Y2IrSn4 (space group Amm2) / r2SCAN meta-GGA / resistivity times mean free path along worst axis 47.4 ×10⁻¹⁶ Ω m²
o-MgB12C2, CB electrons / HSE06 with spin–orbit coupling / Seebeck coefficient at 900 K (doping 1e+18 per cm³) -692 μV/K / Seebeck coefficient at 900 K (doping 1e+19 per cm³) -494 μV/K / Seebeck coefficient at 900 K (doping 1e+20 per cm³) -299 μV/K / Seebeck coefficient at 900 K (doping 1e+21 per cm³) -119 μV/K
orthorhombic NbGd3O7 (space group C2221), migration of the Gd vacancy, ion charge: 3, path: the easiest / r2SCAN on a learned potential's paths / migration barrier 2.35 eV
InS (space group R-3m) / r2SCAN+rVV10 and r2SCAN / strongest Raman line 144 cm-1 / strongest Raman line percent of area 66 / strongest Raman line efficiency 4500 ×10⁻⁹ per cm per sr / total Raman efficiency 6800 ×10⁻⁹ per cm per sr / mean electronic permittivity 6.17
BaMoCl6 (space group R-3) / r2SCAN+U+rVV10 / field gradient Vzz (Ba) 2.12 ×10²¹ V/m² / field gradient's asymmetry (Ba) 0.00 / quadrupole coupling size (Ba) 12.1 MHz / highest NQR line (Ba) 6.05 MHz / field gradient Vzz (Mo) 15.2 ×10²¹ V/m² / field gradient's asymmetry (Mo) 0.00
hexagonal RhZr3Sc3Te2 (space group P-62m) / r2SCAN meta-GGA (remark: metallic, and in good metals electrons carry most of the heat) / bulk over shear modulus 1.88 / longitudinal sound speed 5.05 km/s / transverse sound speed 2.82 km/s / mean sound speed 3.14 km/s / Debye temperature 333 K / minimum lattice thermal conductivity 0.76 W/(m K)
tetragonal ordered TiNiCuIn0.5Al0.5 (space group P-4m2) / r2SCAN meta-GGA / mean Bader charge (Ti) 1.36 e / mean Bader charge (Ni) -1.24 e / mean Bader charge (Cu) -0.86 e / mean Bader charge (In) -0.04 e / mean Bader charge (Al) 1.53 e
a-Ge0.6Bi0.34Si0.06O1.83 / r2SCAN+rVV10 (remark: a learned potential made the glass; this method failed its lab check; its conductivities tend to be low) / Allen-Feldman thermal conductivity (100 K) 0.294 W/(m K) / Allen-Feldman thermal conductivity (150 K) 0.375 W/(m K) / Allen-Feldman thermal conductivity (200 K) 0.428 W/(m K) / Allen-Feldman thermal conductivity (250 K) 0.465 W/(m K) / Allen-Feldman thermal conductivity (400 K) 0.526 W/(m K) / Allen-Feldman thermal conductivity (500 K) 0.546 W/(m K)